Formula; Space group; System; Method; Remark; Result
zinc-blende Si0.5Ge0.5; -; Ge vacancy (VGe), ordered alloy; hybrid DFT (HSE06); "v_Ge(-1) can rearrange into a lower defect; another spin is within 0.1 eV"; net magnetic moment of the defect with charge -1 1 Bohr magnetons
I-43m Pd16S7(110) on P63/mmc Ti2AlN(0001); -; -; r2SCAN+rVV10; -; "work of separation (WoS) 4.64 J/m^2; shortest distance across the interface 2.29 Å; contact potential difference (CPD) 0.562 eV"
SrTeO4; Pbcn; Li on Sr's site, in the growth that favours it most; r2SCAN with HSE06 band edges; -; "ΔEf(q = +2) with the Fermi energy at the VBM 2.16 eV; ΔEf(q = 0) with the Fermi energy at the VBM 2.38 eV; ΔEf(q = -1) with the Fermi energy at the VBM 4.21 eV"
perovskite MgKF3; Pm-3m; temperature: 600 K; DFT (r2SCAN); -; "median mean free path of heat carriers 2.0 nm; v_median of heat-carrying phonons 3.2 km s⁻¹; median phonon lifetime (heat-carrying modes) 0.70 ps"